Simulation summary

L12 FePt3 | r2SCAN (remark: not the ground state) | conventional cell volume (Z = 1) 58.85 Å³
rhombohedral ordered ZnS0.6Se0.4 (R3m) | LDA | unit-cell volume (hexagonal axes, 30 atoms) 606.8 Å³ | volume per atom 20.23 Å³
orthorhombic CaInBr3 (Cmcm) | r2SCAN | volume of the conventional unit cell 655.4 Å³ | number of formula units Z 4
hexagonal HfPtAl (P63/mmc) | r2SCAN | unit-cell volume 204.7 Å³ | number of formula units Z 4 | volume per atom 17.06 Å³
6H-ZnS (P63mc) | HSE06 | conventional cell volume (12 atoms) 238.9 Å³
tetragonal BaAgZn6 (P4/mmm) | r2SCAN | unit-cell volume (8 atoms) 163.8 Å³
Sc2MgGeP4 (Pm) | r2SCAN+rVV10 | volume of the unit cell (Z = 10) 1608 Å³ | volume per atom 20.10 Å³
In3AlO6 (R3) | PBE+D3(BJ) | volume of the conventional unit cell (hexagonal axes) 352.4 Å³ | number of formula units Z 3
monoclinic TiRu3O8 (C2/m) | optB88-vdW | cell volume (Z = 2) 256.8 Å³ | volume per atom 10.70 Å³
monoclinic Sb6O13 (Cm) | r2SCAN | volume of the unit cell (Z = 2) 552.5 Å³ | volume per atom 14.54 Å³
trigonal LaInTeO6 (P-31c) | r2SCAN | unit-cell volume (Z = 2) 259.6 Å³ | volume per atom 14.42 Å³
tetragonal KCr2F5 (P4/mmm) | r2SCAN+U+rVV10 | volume of the unit cell (8 atoms) 109.0 Å³
orthorhombic KAlRu2O6 (Imm2) | LDA | cell volume 207.7 Å³ | number of atoms in the cell 20
Li4AgCuAs2 (R3m) | PET-OMat-S (machine-learned potential) | unit-cell volume (hexagonal axes, Z = 3) 349.7 Å³ | volume per atom 14.57 Å³
monoclinic BiAlTe3 (P21/m) | HSE06 | unit-cell volume (Z = 2) 379.8 Å³
monoclinic CsBiGeS4 (P21/c) | r2SCAN-L | conventional cell volume (Z = 4) 821.0 Å³ | volume per atom 29.32 Å³